At the r2SCAN+rVV10 level, the francium lithium ytterbium iodide Fr2LiYbI6 (Fm-3m, #225) shows a minimum lithium–iodine bond distance d_min of 2.94 Å, a minimum ytterbium–iodine bond distance d_min of 2.99 Å and a minimum francium–iodine bond distance d_min of 4.19 Å.
At the r2SCAN+rVV10 level, the intermetallic VMnRuCo(110) surface (F-43m, #216) (8.2 Å film) (remark: doubtful) shows a surface energy per unit area of 2.84 J m-2.
According to r2SCAN+rVV10, thorium dioxide (111)/actinium oxide (0001) has a work of separation W_sep of 2.28 J m-2, a shortest distance across the interface of 2.43 Å and an interface dipole potential step ΔV of 0.965 eV.
According to r2SCAN+rVV10, Hg(AsF6)Br (P1, #1) has an average atomic basin volume of mercury from Bader analysis of 21.2 Å3, an average atomic basin volume of arsenic from Bader analysis of 5.0 Å3, an average atomic basin volume of bromine from Bader analysis of 31.7 Å3 and an average atomic basin volume of fluorine from Bader analysis of 14.2 Å3.
According to AK13, Pb2HgZn2Te5 (R3m) has a calculated smallest valence-to-conduction band gap at the same k-point of 1.257 eV.
At the r²SCAN level, RbBe2Al7V2O18 (R-3m, #166) shows a volume of 10.9 A^3/atom.
At the PBEsol level, the potassium lithium uranium oxide K2Li4UO6 (P-3m1, #164) (remark: doubtful) shows a mh* (harmonic average over directions) of 2.199 m0.
At the r²SCAN level, the titanium molybdenum nitride TiMoN2 (P6_3/mmc, #194) shows an area-averaged γ of the equilibrium crystal shape (ECS) of 1.18 J m-2, a flatness of the Wulff construction of 1, a particle elongation (Gibbs–Wulff construction) of 1.18, a sphericity of the equilibrium crystal shape of 0.947 and an energy of formation of a 5 nm nanocrystal of -0.951 eV/atom.
According to r²SCAN, intermetallic CoZnGa (Pmmm, #47) has a rigidity modulus of 65 GPa.
According to r²SCAN, BaAu4Sn4 (C2/m) has a worst-axis ρ0λ of 30.1 ×10⁻¹⁶ Ω m².
At the r²SCAN level, a dilute Ir solute in Cr5Ge3 (I4/mcm) (remark: it replaces Ge; with a chemical potential of -0.03 eV for the replaced atom) shows a ΔH_sol (elemental solute reference) of -1.17 eV.
At the r²SCAN level, YCoGe2 (Cmcm) shows a Fermi-surface rms of the electron group velocity of 0.59 ×10⁶ m/s, a logarithmic average phonon frequency ω_log of 15 meV, an α²F(ω)/ω-weighted RMS phonon energy of 18 meV, a λ⟨ω²⟩ of 130 meV², a phonon energy at which the cumulative electron-phonon coupling λ(ω) reaches half its total of 15 meV and a ħω_max of 40 meV.
According to r²SCAN, melilite-type Er2Be2GeO7 has an rms thermal displacement of O atoms parallel to c at 298 K of 0.069 Å and a root-mean-square displacement of oxygen perpendicular to the c axis at 298 K of 0.077 Å.
According to HSE06 with spin–orbit coupling, electrons in LaAgSnTe3 (P21/m) has a thermopower S with 1e+18 carriers/cm³ at 900 K of -646 μV K⁻¹, a thermopower S with 1e+19 carriers/cm³ at 900 K of -470 μV K⁻¹, a thermopower S with 1e+20 carriers/cm³ at 900 K of -277 μV K⁻¹ and a thermopower S with 1e+21 carriers/cm³ at 900 K of -101 μV K⁻¹.
At the r2SCAN+rVV10 level, Rb3PbPu3Se8 (R-3m) shows a D(EF) of 0.59 per eV per atom.
At the r²SCAN level, Y6CoRh2 (P21/c) shows a D(EF) of 0.78 per eV per atom.
At the r²SCAN level, intermetallic Pd3Ag4 (Immm, #71) shows a D(EF) of 0.36 per eV per atom.
At the r2SCAN+rVV10 level, Ba4SbAsCl2 (P2/m, #10) shows a heat of formation of -1.97 eV/atom.
According to r²SCAN, half-Heusler ZrNiBi has a Zr 4d partial density of states at the Fermi level per eV per Zr atom of 1.10, a Ni 3d partial density of states at the Fermi level per eV per Ni atom of 0.48, a Bi 6s partial density of states at the Fermi level per eV per Bi atom of 0.043 and a Bi 6p partial density of states at the Fermi level per eV per Bi atom of 0.18.
At the PET-OMat-S (machine-learned potential) level, Mo4GeSn3 (P-43m, #215) (remark: without LO-TO splitting) shows a highest-frequency Γ mode without LO–TO splitting of 237 cm-1.
At the r2SCAN with spin–orbit coupling level, negative charge carriers (e⁻) in thallium aluminum fluoride TlAlF4 (C2/c, #15) shows a thermopower S with 1e+18 carriers/cm³ at 300 K of -610 μV K⁻¹, a thermopower S with 1e+19 carriers/cm³ at 300 K of -411 μV K⁻¹, a thermopower S with 1e+20 carriers/cm³ at 300 K of -216 μV K⁻¹ and a thermopower S with 1e+21 carriers/cm³ at 300 K of -62 μV K⁻¹.
According to r2SCAN+rVV10, C22H16CuN10O6 (P-1) has an E_hull of 400 meV per atom, a cohesive energy Ec of 5.04 eV/atom and a crystal density of 1.82 g/cm3.
According to r²SCAN, a random solid solution of Ca3GeO0.5N0.5 (Pm-3m, #221) has a mean nearest-neighbour Ca–O distance of 2.39 Å and a mean nearest-neighbour Ca–N distance of 2.36 Å.
According to LAK, the zirconium nitride Zr2N (P4_2/mnm, #136) has a volume of 16.7 A^3/atom.